Ti₂WPd [Fm3̄m, cubic] by DFT (r2SCAN) -> mean surface energy of the equilibrium shape 2.54 J/m², share of the equilibrium shape on its main form of face 53.5 %, flatness of the equilibrium shape 1, elongation of the equilibrium shape 1, sphericity of the equilibrium shape 0.97, formation energy of a 5 nm particle 0.031 eV per atom
K₃Zn₂TaTe₆ [I4/mcm, tetragonal] by r2SCAN+rVV10 (remark: with most of the surface rearranged) -> mean surface energy of the equilibrium shape 0.26 J/m², share of the equilibrium shape on its main form of face 69 %, flatness of the equilibrium shape 1, elongation of the equilibrium shape 1.11, sphericity of the equilibrium shape 0.91, formation energy of a 5 nm particle -0.661 eV per atom